Computed values

formula & space group & system & method & result \\
\hline
CoAlGe & P4/nmm & (100) surface, 9.7 Å film & PBEsol+DMFT & Sommerfeld coefficient 6.087 mJ/(mol K²) \\
zinc beryllium oxide ZnBeO$_{2}$ & No. 33 & - & r2SCAN+rVV10, harmonic & band-edge frequency ratio f$_{upper}$/f$_{lower}$ of the first phononic bandgap calculated with r2SCAN (1 if no gap exists) 1.42; phonon zero-point energy computed with the r2SCAN functional 87.0 meV per atom; lattice vibrational entropy (r2SCAN, T = 298 K) 56.0 J/(mol K) \\